[MACE-MPA-0 (machine-learned potential)] AgInNiPd2 [Cm, #8]: cell volume V = 166.2 Å³, number of formula units Z = 2
[PET-OMat-S (machine-learned potential)] CuMn4Pd3 [P4/mmm, #123] (remark: not the ground state): cell volume V (8 atoms) = 117.6 Å³
[HSE03] I6Rb3Y [R-3, #148]: cell volume V (hexagonal axes, 30 atoms) = 1573 Å³
[r²SCANh] BaMgP2Zn [P3m1, #156]: cell volume V (5 atoms) = 117.8 Å³, volume per atom = 23.57 Å³
[r²SCAN] AcMg3N3 [P6_3/mmc, #194]: cell volume V = 210.1 Å³, number of atoms in the cell = 14
[GGA-PBE] Al2Fe3La5 [I2_13, #199]: cell volume V (Z = 4) = 931.2 Å³
[vdW-DF-cx] GeS2 [P-3c1, #165]: cell volume V (42 atoms) = 869.0 Å³, volume per atom = 20.69 Å³
[LDA] As2PbSn [R3m, #160]: cell volume V (hexagonal axes) = 291.2 Å³, number of formula units Z = 3
[r²SCAN] Hf3ZrO8 [I-42m]: cell volume V = 267.6 Å³, number of atoms in the cell = 24, volume per atom = 11.15 Å³
[TPSS] Lu3MgN [Pm-3m, #221]: cell volume V (Z = 1) = 95.36 Å³
[r²SCAN] Cu3Ge2Y [P6/mmm, #191]: cell volume V (Z = 1) = 95.52 Å³
[SevenNet-l3i5 (machine-learned potential)] Hg3MgS4 [C2/m, #12]: cell volume V = 360.0 Å³, number of atoms in the cell = 16
[SevenNet-0 (machine-learned potential)] ScZn2BiO6 [R3]: cell volume V (hexagonal axes) = 365.6 Å³, number of formula units Z = 3
[r²SCAN] Li4Mn3Fe3Nb2O16 [P1]: cell volume V (28 atoms) = 291.5 Å³
[r²SCAN+U] F6KLiW [C2/c, #15]: cell volume V = 562.7 Å³, number of atoms in the cell = 36
[GGA-PBEsol] AlSbTe3 [P2_1/m, #11]: cell volume V = 349.9 Å³, number of formula units Z = 2, volume per atom = 34.99 Å³
[r²SCAN] LiNiSb [P-43m]: cell volume V = 205.2 Å³, number of formula units Z = 4
[r²SCAN] AgF6Re [R-3, #148]: cell volume V (hexagonal axes) = 370.1 Å³, number of atoms in the cell = 24, volume per atom = 15.42 Å³
[GGA-PBE] AgCo3Ta2 [R-3m, #166]: cell volume V (hexagonal axes) = 250.1 Å³, number of formula units Z = 3
[rVV10] red bronze KMo3O9: cell volume V = 714.5 Å³, number of atoms in the cell = 52, volume per atom = 13.74 Å³
[SCAN] Ge5C3 [P-43m]: cell volume V (8 atoms) = 116.3 Å³
[PET-MAD-S 1.6 (machine-learned potential)] FrScTe2 [P6_3/mmc, #194]: cell volume V (Z = 2) = 294.3 Å³
[r²SCAN] Cr4Ti5 [P-3m1, #164]: cell volume V (Z = 1) = 137.1 Å³
[mBEEF] LaMn2 [Fd-3m, #227] (remark: not the ground state): cell volume V = 523.2 Å³, number of formula units Z = 8
[GGA-PBEsol] InGa2AlAs4 [R3m]: cell volume V (hexagonal axes) = 578.4 Å³, number of formula units Z = 3, volume per atom = 24.10 Å³
[SCAN] rock-salt AlN: cell volume V = 65.42 Å³, number of atoms in the cell = 8
[HSE06] CaSn(BO3)2 [R-3]: cell volume V (hexagonal axes, Z = 3) = 331.5 Å³, volume per atom = 11.05 Å³
[GGA-PBEsol] Sb3SeTe [P2/m, #10]: cell volume V (10 atoms) = 287.2 Å³
[GGA-PBEsol] RuCuAl2 [Cm]: cell volume V = 104.8 Å³, number of atoms in the cell = 8
[LDA] Co3Ni4Si4 [P3m1, #156]: cell volume V = 118.0 Å³, number of formula units Z = 1
[GGA-PBEsol] Cd8SSe3Te4 [Pm, #6]: cell volume V (16 atoms) = 490.6 Å³
[r²SCAN] B6HfY2 [R-3m, #166]: cell volume V (hexagonal axes) = 305.6 Å³, number of formula units Z = 3